## La2Si2I (Imma)
r2SCAN+rVV10 results
principal EFG component V_zz at the I site: -18.5 ×10²¹ V/m²
I-site field-gradient asymmetry parameter: 0.24
magnitude of the I quadrupole coupling constant: 308 MHz
I NQR frequency ν_NQR (highest line): 91.5 MHz

## Cs₂LiTlF₆ (Fm-3m)
DFT (r2SCAN) results
principal EFG component V_zz at the Cs site: 0.00 ×10²¹ V/m²
principal EFG component V_zz at the Li site: 0.00 ×10²¹ V/m²
principal EFG component V_zz at the Tl site: 0.00 ×10²¹ V/m²
principal EFG component V_zz at the F site: 10.9 ×10²¹ V/m²
F-site field-gradient asymmetry parameter: 0.00

## C₄₁H₃₅FeNP₂ (P1)
r2SCAN+rVV10 results
principal EFG component V_zz at the N site: -7.28 ×10²¹ V/m²
N-site field-gradient asymmetry parameter: 0.36
magnitude of the N quadrupole coupling constant: 3.60 MHz
N NQR frequency ν_NQR (highest line): 3.02 MHz
principal EFG component V_zz at the Fe site: 7.43 ×10²¹ V/m²
Fe-site field-gradient asymmetry parameter: 0.53

## LaBCO (Pmmm)
DFT (r2SCAN) results
principal EFG component V_zz at the Ba site: -10.0 ×10²¹ V/m²
Ba-site field-gradient asymmetry parameter: 0.72
magnitude of the Ba quadrupole coupling constant: 57.3 MHz
Ba NQR frequency ν_NQR (highest line): 31.0 MHz
principal EFG component V_zz at the La site: -12.9 ×10²¹ V/m²
La-site field-gradient asymmetry parameter: 0.19

## CaCoF₅ (P2₁/c)
r2SCAN+U results
principal EFG component V_zz at the Ca site: -1.55 ×10²¹ V/m²
Ca-site field-gradient asymmetry parameter: 0.99
magnitude of the Ca quadrupole coupling constant: 1.53 MHz
Ca NQR frequency ν_NQR (highest line): 0.293 MHz
principal EFG component V_zz at the Co site: 20.6 ×10²¹ V/m²
Co-site field-gradient asymmetry parameter: 0.48

## HfZrMnRh (P4mm)
DFT (r2SCAN) results
principal EFG component V_zz at the Hf site: 0.25 ×10²¹ V/m²
Hf-site field-gradient asymmetry parameter: 0.00
magnitude of the Hf quadrupole coupling constant: 20.5 MHz
Hf NQR frequency ν_NQR (highest line): 4.39 MHz
principal EFG component V_zz at the Zr site: -0.44 ×10²¹ V/m²
Zr-site field-gradient asymmetry parameter: 0.00

## RbY₃Ag₂Te₆ (C2/m)
r2SCAN+rVV10 results
principal EFG component V_zz at the Rb site: -2.78 ×10²¹ V/m²
Rb-site field-gradient asymmetry parameter: 0.92
magnitude of the Rb quadrupole coupling constant: 8.98 MHz
Rb NQR frequency ν_NQR (highest line): 5.08 MHz
principal EFG component V_zz at the Ag site: 13.2 ×10²¹ V/m²
Ag-site field-gradient asymmetry parameter: 0.12

## SrFeGe2 (P21/m)
DFT (r2SCAN) results
principal EFG component V_zz at the Sr site: 1.98 ×10²¹ V/m²
Sr-site field-gradient asymmetry parameter: 0.90
magnitude of the Sr quadrupole coupling constant: 14.6 MHz
Sr NQR frequency ν_NQR (highest line): 2.26 MHz
principal EFG component V_zz at the Fe site: -4.95 ×10²¹ V/m²
Fe-site field-gradient asymmetry parameter: 0.86

## Cr₄Mn (I4/m)
DFT (r2SCAN) results
principal EFG component V_zz at the Cr site: 0.31 ×10²¹ V/m²
Cr-site field-gradient asymmetry parameter: 0.95
magnitude of the Cr quadrupole coupling constant: 1.12 MHz
Cr NQR frequency ν_NQR (highest line): 0.641 MHz
principal EFG component V_zz at the Mn site: 0.99 ×10²¹ V/m²
Mn-site field-gradient asymmetry parameter: 0.00

## CeSn3 (Pm-3m)
DFT (r2SCAN) results
principal EFG component V_zz at the Sn site: 18.1 ×10²¹ V/m²
Sn-site field-gradient asymmetry parameter: 0.14

## Sb₂TeS₂ (R-3m)
r2SCAN+rVV10 results
principal EFG component V_zz at the Sb site: -0.37 ×10²¹ V/m²
Sb-site field-gradient asymmetry parameter: 0.00
magnitude of the Sb quadrupole coupling constant: 4.88 MHz
Sb NQR frequency ν_NQR (highest line): 1.46 MHz
principal EFG component V_zz at the Te site: 22.1 ×10²¹ V/m²
Te-site field-gradient asymmetry parameter: 0.00

## CsRb3K2Bi2 (P3m1)
r2SCAN+rVV10 results
principal EFG component V_zz at the Cs site: -3.63 ×10²¹ V/m²
Cs-site field-gradient asymmetry parameter: 0.00
magnitude of the Cs quadrupole coupling constant: 0.301 MHz
Cs NQR frequency ν_NQR (highest line): 0.065 MHz

## CeAuGe (P6₃/mmc)
DFT (r2SCAN) results
principal EFG component V_zz at the Ge site: -5.86 ×10²¹ V/m²
Ge-site field-gradient asymmetry parameter: 0.00
magnitude of the Ge quadrupole coupling constant: 27.8 MHz
Ge NQR frequency ν_NQR (highest line): 4.63 MHz

## Zr₂SiAsS₂ (P-4m2)
DFT (r2SCAN) results
principal EFG component V_zz at the As site: -14.2 ×10²¹ V/m²
As-site field-gradient asymmetry parameter: 0.00
magnitude of the As quadrupole coupling constant: 107 MHz
As NQR frequency ν_NQR (highest line): 53.4 MHz
principal EFG component V_zz at the S site: -2.34 ×10²¹ V/m²
S-site field-gradient asymmetry parameter: 0.21

## Sc4Ni2RhCu (R-3m)
DFT (r2SCAN) results
principal EFG component V_zz at the Ni site: -0.61 ×10²¹ V/m²
Ni-site field-gradient asymmetry parameter: 0.00
magnitude of the Ni quadrupole coupling constant: 2.38 MHz
Ni NQR frequency ν_NQR (highest line): 1.19 MHz
principal EFG component V_zz at the Cu site: 0.11 ×10²¹ V/m²
Cu-site field-gradient asymmetry parameter: 0.00

## Sr₃LaAl₃TaO₁₂ (Amm2)
DFT (r2SCAN) results
principal EFG component V_zz at the La site: -4.15 ×10²¹ V/m²
La-site field-gradient asymmetry parameter: 0.98
magnitude of the La quadrupole coupling constant: 20.7 MHz
La NQR frequency ν_NQR (highest line): 3.97 MHz
principal EFG component V_zz at the Ta site: 4.46 ×10²¹ V/m²
Ta-site field-gradient asymmetry parameter: 0.67

## Na₃ScNp₂Se₆ (C2/m)
r2SCAN+rVV10 results
principal EFG component V_zz at the Sc site: -0.27 ×10²¹ V/m²
Sc-site field-gradient asymmetry parameter: 0.49
magnitude of the Sc quadrupole coupling constant: 1.42 MHz
Sc NQR frequency ν_NQR (highest line): 0.296 MHz

## Rb2Th2Se5 (Cmce)
r2SCAN+rVV10 results
principal EFG component V_zz at the Rb site: -4.28 ×10²¹ V/m²
Rb-site field-gradient asymmetry parameter: 0.65
magnitude of the Rb quadrupole coupling constant: 13.8 MHz
Rb NQR frequency ν_NQR (highest line): 7.37 MHz
principal EFG component V_zz at the Th site: -6.03 ×10²¹ V/m²
Th-site field-gradient asymmetry parameter: 0.48

## MgSn2 (Fddd)
DFT (r2SCAN) results
principal EFG component V_zz at the Mg site: 0.30 ×10²¹ V/m²
Mg-site field-gradient asymmetry parameter: 0.82
magnitude of the Mg quadrupole coupling constant: 1.44 MHz
Mg NQR frequency ν_NQR (highest line): 0.391 MHz
principal EFG component V_zz at the Sn site: 5.96 ×10²¹ V/m²
Sn-site field-gradient asymmetry parameter: 0.50

## V₅Si (Cmmm)
DFT (r2SCAN) results
principal EFG component V_zz at the Si site: 2.08 ×10²¹ V/m²
Si-site field-gradient asymmetry parameter: 0.33

## SrCu₂Au₃ (P6/mmm)
DFT (r2SCAN) results
principal EFG component V_zz at the Sr site: 4.30 ×10²¹ V/m²
Sr-site field-gradient asymmetry parameter: 0.00
magnitude of the Sr quadrupole coupling constant: 31.7 MHz
Sr NQR frequency ν_NQR (highest line): 5.28 MHz
principal EFG component V_zz at the Cu site: -3.64 ×10²¹ V/m²
Cu-site field-gradient asymmetry parameter: 0.00

## LiAgMgCl₄ (Imma)
DFT (r2SCAN) results
principal EFG component V_zz at the Li site: 0.067 ×10²¹ V/m²
Li-site field-gradient asymmetry parameter: 0.14
magnitude of the Li quadrupole coupling constant: 0.065 MHz
Li NQR frequency ν_NQR (highest line): 0.033 MHz
principal EFG component V_zz at the Ag site: 2.58 ×10²¹ V/m²
Ag-site field-gradient asymmetry parameter: 0.61

## C2A (Fmmm)
DFT (r2SCAN) results
principal EFG component V_zz at the Ca site: -2.41 ×10²¹ V/m²
Ca-site field-gradient asymmetry parameter: 0.38
magnitude of the Ca quadrupole coupling constant: 2.38 MHz
Ca NQR frequency ν_NQR (highest line): 0.503 MHz

## ZnAl (R-3m)
DFT (r2SCAN) results
principal EFG component V_zz at the Zn site: -1.37 ×10²¹ V/m²
Zn-site field-gradient asymmetry parameter: 0.00
magnitude of the Zn quadrupole coupling constant: 4.03 MHz
Zn NQR frequency ν_NQR (highest line): 1.21 MHz
principal EFG component V_zz at the Al site: 0.25 ×10²¹ V/m²
Al-site field-gradient asymmetry parameter: 0.00

## Pb₂MnSbO₈ (C2/m)
DFT (r2SCAN) results
principal EFG component V_zz at the Pb site: -6.19 ×10²¹ V/m²
Pb-site field-gradient asymmetry parameter: 0.81
principal EFG component V_zz at the Mn site: 3.29 ×10²¹ V/m²
Mn-site field-gradient asymmetry parameter: 0.64
magnitude of the Mn quadrupole coupling constant: 26.2 MHz
Mn NQR frequency ν_NQR (highest line): 7.37 MHz

## RbMo(SO₄)₂ (P-3)
r2SCAN+U results
principal EFG component V_zz at the Rb site: 4.38 ×10²¹ V/m²
Rb-site field-gradient asymmetry parameter: 0.00
magnitude of the Rb quadrupole coupling constant: 14.1 MHz
Rb NQR frequency ν_NQR (highest line): 7.07 MHz
principal EFG component V_zz at the Mo site: -2.38 ×10²¹ V/m²
Mo-site field-gradient asymmetry parameter: 0.00

## AgNi2AuO4 (P-6m2)
r2SCAN+U results
principal EFG component V_zz at the Ag site: -19.0 ×10²¹ V/m²
Ag-site field-gradient asymmetry parameter: 0.00
Ni-site field-gradient asymmetry parameter: 0.00

## CaAgBiF₆ (P4₂nm)
DFT (r2SCAN) results
principal EFG component V_zz at the Ag site: 6.15 ×10²¹ V/m²
Ag-site field-gradient asymmetry parameter: 0.87
principal EFG component V_zz at the Ca site: 1.88 ×10²¹ V/m²
Ca-site field-gradient asymmetry parameter: 0.87
magnitude of the Ca quadrupole coupling constant: 1.85 MHz
Ca NQR frequency ν_NQR (highest line): 0.365 MHz

## CoCuZnGa (P4mm)
DFT (r2SCAN) results
principal EFG component V_zz at the Ga site: 0.61 ×10²¹ V/m²
Ga-site field-gradient asymmetry parameter: 0.78
magnitude of the Ga quadrupole coupling constant: 2.52 MHz
Ga NQR frequency ν_NQR (highest line): 1.38 MHz

## SrMg₉Ir₂ (I4₁/amd)
DFT (r2SCAN) results
principal EFG component V_zz at the Sr site: -0.76 ×10²¹ V/m²
Sr-site field-gradient asymmetry parameter: 0.00
magnitude of the Sr quadrupole coupling constant: 5.61 MHz
Sr NQR frequency ν_NQR (highest line): 0.936 MHz

## FeIr3Zn2 (Cmmm)
DFT (r2SCAN) results
principal EFG component V_zz at the Fe site: 0.10 ×10²¹ V/m²

## YIr₂B₂ (Fddd)
DFT (r2SCAN) results
principal EFG component V_zz at the Y site: 9.33 ×10²¹ V/m²
Y-site field-gradient asymmetry parameter: 0.05
principal EFG component V_zz at the B site: 1.44 ×10²¹ V/m²
B-site field-gradient asymmetry parameter: 0.91
magnitude of the B quadrupole coupling constant: 1.42 MHz
B NQR frequency ν_NQR (highest line): 0.799 MHz